Calculated properties

Crystal & Symmetry & Theory & Result \\
\hline
monoclinic Zr2STe3 & Pm & rev-vdW-DF2 & volume of the conventional unit cell 170.9 Å³; number of formula units Z 1 \\
Ba2TiNbO6 & P4/mmm & MACE-MPA-0 (machine-learned potential) & cell volume V 137.9 Å³; number of formula units Z 1 \\
monoclinic In3GaSe4 & Cm & MACE-MPA-0+D3(BJ) (machine-learned potential) & volume of the conventional unit cell 461.7 Å³; number of formula units Z 2 \\
tetragonal Tb2SnTe & I41/amd & r2SCAN & cell volume (Z = 4) 481.0 Å³; volume per atom 30.06 Å³ \\
tetragonal RbIF & I4/mmm & HSE06 & unit cell volume 375.5 Å³; number of formula units Z 4 \\
Mg2PdSi2 & P4/mbm & r2SCAN & volume of the unit cell (10 atoms) 167.4 Å³; volume per atom 16.74 Å³ \\
hexagonal Zr2Ti3Al & P-62c & r2SCAN & conventional cell volume (12 atoms) 228.5 Å³ \\
durangite (NaAlAsO4F) & - & PBEsol & cell volume V (Z = 4) 361.0 Å³; volume per atom 11.28 Å³ \\
orthorhombic YRuAl2 & Cmcm & r2SCAN & unit-cell volume (16 atoms) 302.3 Å³; volume per atom 18.90 Å³ \\
Y3InO & P4/nmm & r2SCAN & cell volume V (10 atoms) 234.0 Å³ \\
LaScS2 & P4/mmm & HISS & conventional cell volume (Z = 1) 87.73 Å³ \\
hexagonal HfTe & P-6m2 & r2SCAN+D4 & cell volume (Z = 1) 46.52 Å³ \\
orthorhombic Ir3Si4 & Pnma & r2SCAN & unit cell volume 406.3 Å³; number of formula units Z 4; volume per atom 14.51 Å³ \\
BiSbS3 & C2/m & rVV10 & cell volume 525.2 Å³; number of formula units Z 4 \\
tetragonal LuSc2InN & P4/mmm & PBEsol & unit cell volume (Z = 1) 90.35 Å³; volume per atom 18.07 Å³ \\
α-As & - & AM05 & volume of the unit cell (hexagonal axes, 6 atoms) 132.1 Å³ \\